At the r2SCAN level, the (010) surface of Rb4Mg3H10 (space group Cmce) (ending in RbH over Mg) shows an E_surf of 0.2 J/m2. According to optB88-vdW, the (110) surface of Mg2O8Si3 (space group C2/m) (d_slab = 4.7 Å) (remark: doubtful: it includes the strain energy of another functional's geometry) has an E_surf of 1.2 J/m2. At the r2SCAN level, the (041) surface of GeSnY (space group Cmcm) shows an E_surf of 0.8 J/m2. According to r2SCAN, the (11-20) surface of MgPt2Si (space group P63/mmc) has an E_surf of 1.4 J/m2.